With DFT (r2SCAN), we obtain for SrGaAsO (space group P63mc) (at 600 K) a median speed (heat carriers along the best direction) of 1.7 km/s and a median lifetime (heat carriers along the best direction) of 5.5 ps.
Calculations on Cr3RbS5 (space group C2/m) (at 300 K) with DFT (r2SCAN) yield a median speed (heat carriers along the best direction) of 2.2 km/s and a median lifetime (heat carriers along the best direction) of 7.3 ps.
With DFT (r2SCAN), we obtain for RbPtS2O8 (space group P-1) (at 300 K) a median speed (heat carriers along the worst direction) of 1.0 km/s and a median lifetime (heat carriers along the worst direction) of 5.7 ps.
With r2SCAN+rVV10, we obtain for Fe2SeS (space group P4mm) (at 600 K) a median speed (heat carriers along the worst direction) of 1.2 km/s and a median lifetime (heat carriers along the worst direction) of 19 ps.
With r2SCAN+rVV10, we obtain for P2Se (space group P21/m) (at 300 K) a median speed (heat carriers along the worst direction) of 1.3 km/s and a median lifetime (heat carriers along the worst direction) of 59 ps.
Calculations on SrPdO3 (space group Cmcm) (at 300 K) with DFT (r2SCAN) yield a median speed (heat carriers along the worst direction) of 2.5 km/s and a median lifetime (heat carriers along the worst direction) of 22 ps.
With r2SCAN+rVV10, we obtain for InGeTe3 (space group P-31m) (at 300 K) a median speed (heat carriers along the worst direction) of 1.1 km/s and a median lifetime (heat carriers along the worst direction) of 48 ps.
Calculations on MgB2O4 (space group C2/c) (at 300 K) with DFT (r2SCAN) yield a median speed (heat carriers along the best direction) of 4.8 km/s and a median lifetime (heat carriers along the best direction) of 5.5 ps.
Calculations on EuB2O4 (space group Pbcn) (at 300 K) with DFT (r2SCAN) yield a median speed (heat carriers) of 4.0 km/s and a median lifetime (heat carriers) of 1.6 ps.
With DFT (r2SCAN), we obtain for BaB2C2 (space group I4/mcm) (at 600 K) a median speed (heat carriers along the best direction) of 6.5 km/s and a median lifetime (heat carriers along the best direction) of 1.4 ps.
With r2SCAN+rVV10, we obtain for Au3La3Sb4 (space group I-43d) (at 300 K) a median speed (heat carriers) of 2.0 km/s.
Calculations on Na2BeB2O5 (space group C2/c) (at 300 K) with DFT (r2SCAN) yield a median speed (heat carriers along the best direction) of 2.5 km/s and a median lifetime (heat carriers along the best direction) of 2.6 ps.
With r2SCAN+rVV10, we obtain for Sn4SeS3 (space group Pm) (at 300 K) a median speed (heat carriers along the best direction) of 1.3 km/s and a median lifetime (heat carriers along the best direction) of 7.8 ps.
With r2SCAN+rVV10, we obtain for RuZrI6 (space group P31m) (at 300 K) a median speed (heat carriers along the worst direction) of 0.81 km/s and a median lifetime (heat carriers along the worst direction) of 19 ps.
With DFT (r2SCAN), we obtain for alpha-SmB3O6 (at 300 K) a median speed (heat carriers along the worst direction) of 2.2 km/s and a median lifetime (heat carriers along the worst direction) of 4.7 ps.
Calculations on Gd2BaTe4 (space group Pnma) (at 300 K) with r2SCAN+rVV10 yield a median speed (heat carriers along the worst direction) of 0.98 km/s and a median lifetime (heat carriers along the worst direction) of 16 ps.